Computed values

Task: estimate the DFT-PBE result for pyrite-type MgTe2 (Pa-3).
Answer: volume of the conventional unit cell (Z = 4) 358.7 Å³

Task: estimate the DFT-r2SCAN result for VTh2CrS6 (P2_1/m).
Answer: volume of the conventional unit cell (Z = 2) 411.8 Å³ and volume per atom 20.59 Å³

Task: estimate the DFT-r2SCAN result for NiCoRu2 (R-3m) (remark: doubtful).
Answer: unit cell volume (hexagonal axes) 147.8 Å³ and number of atoms in the cell 12

Q: What does rev-vdW-DF2 give for SnVS2Se2 (Pm)?
A: The cell volume is 131.6 Å³ and the number of atoms in the cell is 6.

Q: What does PET-MAD-S 1.6 (machine-learned potential) give for Mg2CuGaSe4 (Fmm2)?
A: The volume of the conventional unit cell is 769.5 Å³ and the number of formula units Z is 4.

Task: estimate the DFT-r2SCAN result for K4P4O12·2H2O (P-1).
Answer: volume of the conventional unit cell (Z = 2) 735.8 Å³

Task: estimate the rev-vdW-DF2 result for Ti2NbS2Se4 (P3m1).
Answer: volume of the conventional unit cell (9 atoms) 192.8 Å³

Task: estimate the DFT-r2SCAN result for TcZr7Pb7BaO24 (R3).
Answer: unit cell volume (hexagonal axes, 120 atoms) 1712 Å³

Q: What does DFT-r2SCAN give for AgCuSc2S4 (I-42m)?
A: The volume of the unit cell (16 atoms) is 357.5 Å³.

Task: estimate the DFT-r2SCAN result for InCu3Se4 (I-42m).
Answer: unit cell volume (16 atoms) 355.9 Å³

Task: estimate the DFT-r2SCAN result for Zr2Fe (I4/mcm).
Answer: cell volume V 222.7 Å³, number of formula units Z 4 and volume per atom 18.56 Å³

Task: estimate the DFT-r2SCAN result for KBaI3 (P4/mbm).
Answer: volume of the unit cell 549.7 Å³, number of formula units Z 2 and volume per atom 54.97 Å³

Q: What does DFT-PBEsol give for Sn2YCd (P4/mmm)?
A: The cell volume is 95.59 Å³ and the number of formula units Z is 1.

Task: estimate the r²SCAN+rVV10 result for W2Sn2Ti3O16 (Aea2).
Answer: cell volume V (92 atoms) 1035 Å³

Task: estimate the r²SCAN+rVV10 result for Y2CaTe4 (Fd-3m).
Answer: volume of the conventional unit cell 2121 Å³, number of atoms in the cell 56 and volume per atom 37.87 Å³

Q: What does MACE-MPA-0 (machine-learned potential) give for SnSiO4 (I-4)?
A: The volume of the unit cell is 223.1 Å³, the number of atoms in the cell is 12 and the volume per atom is 18.60 Å³.

Task: estimate the DFT (LDA) result for Nb5N6 (P6_3/mcm).
Answer: volume of the conventional unit cell (22 atoms) 236.1 Å³ and volume per atom 10.73 Å³

Q: What does DFT-r2SCAN give for ThP2O7 (P2_12_12_1)?
A: The unit cell volume is 696.8 Å³ and the number of atoms in the cell is 40.

Task: estimate the DFT-r2SCAN result for antiperovskite Li3SeH (remark: doubtful).
Answer: conventional cell volume 60.24 Å³, number of formula units Z 1 and volume per atom 12.05 Å³

Task: estimate the DFT-r2SCAN result for Al3NiCa3Si2 (P-62m).
Answer: volume of the conventional unit cell (Z = 1) 175.6 Å³

Task: estimate the DFT-PBEsol result for HfSe (I41md).
Answer: volume of the unit cell (8 atoms) 150.6 Å³

Task: estimate the DFT-PBEsol result for Nb2WCo9 (R3m).
Answer: unit cell volume (hexagonal axes) 409.1 Å³ and number of formula units Z 3

Task: estimate the HSEsol result for Hf2C (P-3m1).
Answer: unit cell volume 48.62 Å³ and number of formula units Z 1

Task: estimate the DFT-r2SCAN result for pyrochlore Ru2Cd2O7.
Answer: cell volume (Z = 8) 1041 Å³

Q: What does DFT-r2SCAN give for Ag3PtTa2 (R-3m)?
A: The volume of the conventional unit cell (hexagonal axes) is 308.7 Å³ and the number of formula units Z is 3.

Q: What does DFT-PBE give for La2BC2 (I4/mmm)?
A: The unit cell volume is 173.5 Å³ and the number of atoms in the cell is 10.

Task: estimate the DFT-r2SCAN result for Ti6Fe5 (Immm).
Answer: unit cell volume 297.7 Å³ and number of atoms in the cell 22

Q: What does MACE-MPA-0 (machine-learned potential) give for Sn2Sc2Ba2O (I4/mmm)?
A: The unit cell volume (14 atoms) is 384.4 Å³.

Q: What does SevenNet-0 (machine-learned potential) give for Pb3Sr4O10 (I4/mmm)?
A: The cell volume V (34 atoms) is 549.8 Å³.

Q: What does DFT-r2SCAN give for VCoP2 (Pmc21)?
A: The volume of the unit cell (8 atoms) is 98.72 Å³ and the volume per atom is 12.34 Å³.

Task: estimate the r²SCAN+SOC result for CuPtMg4Ge2 (P-6m2).
Answer: cell volume V (8 atoms) 140.1 Å³

Q: What does MACE-MPA-0 (machine-learned potential) give for NbBiBa2O6 (Amm2)?
A: The cell volume V is 345.9 Å³ and the number of atoms in the cell is 20.